First-principles data

Crystal	Space group	Case	Functional	Remark	Result
NiCuSb2	P-3m1	-	PBEsol + SOC	-	resistivity ρa at T = 300 K 7.6 μΩ-cm; resistivity parallel to c at 300 K 13 μΩ-cm
CoNiIr4Si4	P-3m1	1 + 1 superlattice	DFT-PBEsol	-	volume 13.2 Å^3/atom
Ac2AuO2	I4/mmm	-	DFT-r2SCAN	-	O 2p orbital occupancy per atom 4.6; centre of gravity of the occupied O 2p states with respect to the Fermi energy -4.63 eV
Ca2LaMg	P4mm	-	DFT-r2SCAN	-	plasma energy 2.21 eV; rms band velocity at the Fermi level 2.86 ×10⁵ m/s; ρ·λ 32.8 ×10⁻¹⁶ Ω m²; lowest Drude plasma frequency 1.31 eV; maximum plasma energy ħω_p 2.54 eV; ρ × λ (best axis) 26.1 ×10⁻¹⁶ Ω m²
LaY7O12(011)	I2_12_12_1	terminated by O over YO, from the bulk band edges	DFT-HSE06	-	VBM depth below vacuum 5.54 eV
Sc4Pt12Be	Im-3m	-	DFT-r2SCAN	-	total magnetic moment per atom 0.00 μ_B/atom
NaLiTa2S4(11-20)	P-3m1	8.3 Å film	DFT-r2SCAN	-	surface energy σ 1.49 J m⁻²
Si4C	Imm2	Bi-for-Si substitution (Bi(Si)) (site 2 of 5), 1 in 40	r²SCAN+SOC	doubtful: it includes the strain energy of another functional's geometry	substitution energy 3.47 eV